DFT results

Hf36ZnSi17C18 [No. 187] was studied in DFT-r2SCAN, where its unit-cell volume equals 1115 Å³ and its number of formula units Z equals 1.
Cs2AuBi [No. 63] was studied in SG4, where its unit-cell volume (16 atoms) equals 678.8 Å³.
Within DFT-r2SCAN, sigma-phase Nb2Pt is found to have a unit-cell volume of 509.7 Å³ and a number of formula units Z of 10.
Fe4V3O13 [R3m] was studied in r2SCAN+U, where its unit-cell volume (hexagonal axes) equals 859.8 Å³ and its number of atoms in the cell equals 60.
Within DFT-r2SCAN, Ge6SSe3Te2 [No. 12] is found to have a unit-cell volume (24 atoms) of 560.7 Å³.
CsTaBr6 [F-43m] was studied in r2SCAN+rVV10, where its unit-cell volume (Z = 4) equals 1184 Å³ and its volume per atom equals 36.99 Å³.
Ta6CN2 [No. 149] was studied in r2SCAN+rVV10, where its unit-cell volume equals 120.0 Å³ and its number of formula units Z equals 1.
Within DFT-r2SCAN, PrEr3S6 [P21/m] is found to have a unit-cell volume of 465.6 Å³ and a number of atoms in the cell of 20.
Within GFN1-xTB (tight binding), B2NAs [No. 31] is found to have a unit-cell volume of 76.01 Å³ and a number of formula units Z of 2.
Au2O2Se [I4/mmm] was studied in DFT (LDA), where its unit-cell volume equals 142.3 Å³ and its number of atoms in the cell equals 10.
BeI2 [No. 142] was studied in DFT-r2SCAN, where its unit-cell volume equals 3423 Å³, its number of atoms in the cell equals 96 and its volume per atom equals 35.66 Å³.
Within DFT-PBEsol, PtPdV6Si4 [No. 6] is found to have a unit-cell volume of 157.9 Å³ and a number of atoms in the cell of 12.
CoSi [No. 62] was studied in CHGNet 0.3.0 (machine-learned potential), where its unit-cell volume (8 atoms) equals 92.33 Å³.
Zr3N4 [No. 63] was studied in DFT-r2SCAN, where its unit-cell volume (Z = 4) equals 343.3 Å³ and its volume per atom equals 12.26 Å³.
Within DFT-PBEsol, Ta2MoCo [Fm-3m] is found to have a unit-cell volume (16 atoms) of 242.9 Å³.
Cu3Au3Nb2Se8 [No. 160] was studied in DFT-r2SCAN, where its unit-cell volume (hexagonal axes, Z = 3) equals 1210 Å³ and its volume per atom equals 25.20 Å³.